First-principles data

formula; symmetry; functional; softest optical mode frequency at the Γ point (r2SCAN, negative for an unstable mode) [1/cm]; highest q = 0 phonon frequency from the analytic part of the r2SCAN dynamical matrix [1/cm]; lowest cell-doubling phonon frequency (r2SCAN, negative if imaginary) [1/cm]; softest unstable phonon frequency calculated with the r2SCAN functional (negative, or 0 if there is none) [1/cm]; highest lattice vibrational frequency from the r2SCAN meta-GGA [1/cm]; avg. phonon freq. (DFT, r2SCAN) [1/cm]
Sc3TiAs4; R-3m; r2SCAN, harmonic; 95; 285; 51; 0; 286; 189